DFT results

According to r2SCAN+SOC, intermetallic Ru5Cu3 in Amm2, #38 has a unit cell volume of 207.0 Å³ and a number of formula units Z of 2.
According to DFT-r2SCAN, RbLiBaCaH6 in F-43m, #216 has a conventional cell volume (40 atoms) of 621.2 Å³.
At the DFT-r2SCAN level, hexagonal BaTiO3 shows a cell volume V (Z = 6) of 396.3 Å³.
At the DFT-r2SCAN level, Sn2GeSi3C2 in Pmm2 shows a volume of the unit cell of 144.5 Å³ and a number of formula units Z of 1.
According to HSE06+D3, ScSbSe3 in P21/m, #11 has a unit-cell volume of 265.8 Å³ and a number of formula units Z of 2.
According to DFT-r2SCAN, α-Ta2C has a unit-cell volume of 41.53 Å³ and a number of formula units Z of 1.
According to DFT-PBE, VO2 (vanadium oxide) in Pnma, #62 has a unit cell volume (Z = 4) of 192.8 Å³.
At the r2SCAN+rVV10 level, BaZnCl4 in Pbcn shows a unit cell volume of 669.6 Å³, a number of formula units Z of 4 and a volume per atom of 27.90 Å³.
At the PET-OMat-S (machine-learned potential) level, YTiS3 (yttrium titanium sulfide) in Pm-3m, #221 shows a unit cell volume of 101.9 Å³ and a number of atoms in the cell of 5.
According to r2SCAN+U+rVV10, tetragonal SrTiO3 has a cell volume V of 237.0 Å³ and a number of atoms in the cell of 20.
At the MACE-MPA-0 (machine-learned potential) level, SrCuGe3 (strontium copper germanide) in Fmm2, #42 shows a unit-cell volume of 415.3 Å³, a number of formula units Z of 4 and a volume per atom of 20.76 Å³.
According to DFT-r2SCAN, Ca2Ir2Si (calcium iridium silicide) in C2/c, #15 has a unit cell volume (20 atoms) of 403.2 Å³ and a volume per atom of 20.16 Å³.
At the DFT-PBEsol level, AgPbSi (silver lead silicide) in P63/mmc, #194 shows a unit cell volume (Z = 2) of 125.4 Å³.
At the PBE+D3 level, CO2 in Fddd shows a conventional cell volume of 396.8 Å³ and a number of atoms in the cell of 48.
At the DFT-PBEsol level, intermetallic BaPdAgIn in R3m, #160 shows a cell volume V (hexagonal axes, Z = 3) of 316.2 Å³ and a volume per atom of 26.35 Å³.
According to PET-OMat-S (machine-learned potential), LaPt2Ge (lanthanum platinum germanide) in Pnma, #62 has a unit cell volume (16 atoms) of 324.6 Å³ and a volume per atom of 20.29 Å³.